Computed values

[r2SCAN+rVV10] Ni2 Si1 Ti1 in Fm-3m, #225: volume of the unit cell = 188.1 Å³, number of formula units Z = 4
[GGA-PBEsol] Ba1 Ca1 O6 Sn2 in R32, #155: unit cell volume (hexagonal axes) = 401.5 Å³, number of formula units Z = 3
[HISS] Ag2 Ca3 In1 in P4/mmm, #123: unit-cell volume (6 atoms) = 164.7 Å³
[rev-vdW-DF2] Sb2 Se4 Si1 in R-3m, #166: volume of the conventional unit cell (hexagonal axes, 21 atoms) = 528.6 Å³
[SevenNet-l3i5 (machine-learned potential)] Pt2Ni2GeSi in Cm (remark: doubtful: it relaxed to a cell whose proportions differ from the given one's by over 8%): unit-cell volume = 354.6 Å³, number of atoms in the cell = 24
[GGA-PBE] Ga1 N2 Y1 in P-4m2, #115: cell volume (Z = 1) = 60.37 Å³
[MACE-MPA-0 (machine-learned potential)] NaCaIrH6 in F-43m: volume of the conventional unit cell = 379.3 Å³, number of formula units Z = 4
[MS2] Au2 Y1 in I4/mmm, #139: unit cell volume = 122.3 Å³, number of formula units Z = 2
[r2SCAN+rVV10] Li1 Na3 Pb1 in R3m, #160: cell volume V (hexagonal axes) = 393.3 Å³, number of formula units Z = 3
[PET-OMat-S (machine-learned potential)] Au1 Y3 Zn2 in P-3m1, #164: unit cell volume (Z = 1) = 138.3 Å³
[r²SCAN] Hf4MnFe3 in P4/mmm: unit cell volume (Z = 1) = 122.6 Å³
[GGA-PBE] C7 Si1 in P3m1, #156: unit cell volume = 55.00 Å³, number of atoms in the cell = 8, volume per atom = 6.875 Å³
[r²SCAN] H2 K1 Pd1 in P4/mmm, #123: cell volume V (Z = 1) = 56.48 Å³
[r2SCAN+U] Cr1 Nb1 O8 V2 in Cm, #8: unit cell volume = 250.3 Å³, number of atoms in the cell = 24
[WC] Cd1 Te2 Zn1 in Pmn21, #31: conventional cell volume = 248.8 Å³, number of formula units Z = 2
[CAM-B3LYP] Ba1 Cl1 Se2 Y1 in P4/mmm, #123: cell volume = 159.1 Å³, number of atoms in the cell = 5, volume per atom = 31.83 Å³
[rev-vdW-DF2] Nb1 Re1 S2 Se2 in P-6m2, #187: unit cell volume = 118.9 Å³, number of formula units Z = 1, volume per atom = 19.82 Å³
[GGA-PBEsol] F1 I1 K1 in I4/mmm, #139: cell volume V = 324.3 Å³, number of formula units Z = 4
[SevenNet-l3i5 (machine-learned potential)] Cd1 Se1 Sn1 Te1 in P4mm, #99: unit cell volume = 115.5 Å³, number of atoms in the cell = 4
[DFT-LDA] Cl6 Rb2 Si1 in Fm-3m, #225: cell volume = 856.5 Å³, number of atoms in the cell = 36
[r2SCAN+rVV10] PbTiSnO6 in P21/c: conventional cell volume (Z = 4) = 422.6 Å³, volume per atom = 11.74 Å³
[DFT-LDA] Hg2 Pt1 in Fm-3m, #225: unit cell volume (12 atoms) = 252.7 Å³
[BLYP] LaInF6 in Fm-3m: cell volume (Z = 4) = 716.2 Å³
[r²SCAN] Mn2 O3 Se2 Y2 in I4/mmm, #139: cell volume V (Z = 2) = 298.1 Å³